Simulation summary

When Fe6PtPd (P-6m2, hexagonal) is calculated with MACE-MPA-0 (machine-learned potential), the cell volume V is 104.8 Å³ and the number of formula units Z is 1. We ran r²SCAN+rVV10 on γ-PdCl2 and found that its unit cell volume (Z = 2) is 130.0 Å³. When Y5ScN6 (C2/m) is calculated with HSE, the unit cell volume (Z = 2) is 336.2 Å³. We ran PET-OMAD-S (machine-learned potential) on Ga2B4AsSb5 (Pmm2, orthorhombic) and found that its unit cell volume is 241.1 Å³, its number of formula units Z is 1 and its volume per atom is 20.09 Å³. When Sc8As2SeS5 (Immm, orthorhombic) is calculated with r²SCAN, the unit cell volume (32 atoms) is 604.1 Å³. We ran PET-OMat-S (machine-learned potential) on IrCoLaGe2 (I-4m2, tetragonal) and found that its unit-cell volume (Z = 2) is 182.5 Å³. When ZrTaNb6 (Amm2) is calculated with MACE-MPA-0 (machine-learned potential), the unit cell volume is 301.6 Å³ and the number of formula units Z is 2. When Fe2AgBr8 (C2/m, monoclinic) is calculated with r²SCAN+U+rVV10, the unit cell volume is 664.4 Å³, the number of atoms in the cell is 22 and the volume per atom is 30.20 Å³. When AlRu4Ti2Hf (Pmmm, orthorhombic) is calculated with r²SCAN, the volume of the conventional unit cell (Z = 1) is 118.2 Å³. When GaPtNb (F-43m, cubic) is calculated with vdW-DF-C09, the conventional cell volume is 217.7 Å³ and the number of formula units Z is 4. We ran GGA-PBEsol on NiCo (Pnma, orthorhombic) and found that its unit cell volume (Z = 4) is 83.23 Å³. We ran PET-OMat-S+D3(BJ) (machine-learned potential) on tetragonal TiBaO3 and found that its unit cell volume is 65.48 Å³ and its number of atoms in the cell is 5.